| Crystal | Space group | Case | Functional | Remark | Result |
|---|---|---|---|---|---|
| O4ScU | P21/c | - | r2SCAN+U | - | elastic constant (C11) 241 GPa; elastic constant (C12) 128 GPa; elastic constant (C13) 133 GPa; elastic constant (C22) 187 GPa; elastic constant (C23) 137 GPa; elastic constant (C33) 317 GPa |
| Br6SnTi | Fm-3m | - | DFT (LDA) | - | formation energy -1.24 eV/atom |
| RuSbTe | Pmn21 | - | DFT-r2SCAN | has imaginary modes | most imaginary phonon frequency -202 cm-1; highest phonon frequency 226 cm-1 |
| O3Ti2 | Ia-3 | at the lattice parameters of Mn2O3 | DFT-PBEsol | - | mean distance to the nearest neighbour 1.988 Å; mean distance from the Ti site to its 6 nearest neighbours 2.026 Å |
| BrH12N7P2 | P-1 | - | r2SCAN+rVV10 shifted to the HSE06 gap | - | onset of direct absorption at 1 per μm 6.45 eV; calculated onset above band gap 0.45 eV; onset of direct absorption at 10 per μm 7.29 eV; direct absorption at 589 nm 0.00 per μm; efficiency of an ideal solar cell 0.5 μm thick by direct absorption 0.0 % |
| CuFeO3 | Cmmm | - | r2SCAN+U | - | density 5.33 g/cm³; energy above competing phases 63 meV/atom; states at Fermi level 0.20 per eV per atom |
| AgSn3Y3 | C2/m | - | DFT-r2SCAN | - | states at the Fermi level 0.49 per eV per atom |
| Mg4Nb2O9 | P-3c1 | Mg 2p core level, reference: magnesium, in space group 194 | DFT-r2SCAN | - | binding energy from the valence band top 47.65 eV; binding energy shift -1.85 eV; initial state part of the shift -4.00 eV; screening part of the shift 2.15 eV |
| K2MgS4Zr | P2/m | - | WC | - | volume 22.5 Å³/atom |
| HgPd3O6 | Cmmm | - | DFT-r2SCAN | - | mean Bader basin volume (Hg) 16.4 Å³; mean Bader basin volume (Pd) 12.7 Å³; mean Bader basin volume (O) 10.4 Å³ |
| IrK2O4Rb2 | C2/m | - | DFT-r2SCAN | - | mean Bader basin volume (Rb) 25.9 Å³; mean Bader basin volume (K) 20.2 Å³; mean Bader basin volume (Ir) 20.2 Å³; mean Bader basin volume (O) 16.8 Å³ |
| OPSbSc3 | P21/m | - | DFT-r2SCAN | - | absorption of a small sphere in water (400 to 700 nm) 12 μm²/μm³; absorption of a small sphere in water (700 to 1350 nm) 7.4 μm²/μm³ |
| ScW4Y | F-43m | - | DFT-r2SCAN | - | plasma frequency 5.09 eV; rms Fermi velocity 4.22 ×10⁵ m/s; resistivity times mean free path 8.54 ×10⁻¹⁶ Ω m² |
| C28H30O2S2 | P-1 | at p = 2 GPa | DD-r2SCANH | - | calculated smallest direct gap 2.367 eV |
| CaGaLiN2 | P21/c | - | DFT-r2SCAN | - | formation energy -0.86 eV/atom |
| AgCl3Pb | Cm | - | r2SCAN+rVV10 shifted to the HSE06 gap | - | refractive index at long wavelengths 2.05; electronic permittivity 4.20; refractive index at 589 nm 2.13; birefringence at long wavelengths 0.070; birefringence at 589 nm 0.085; Abbe number 19 |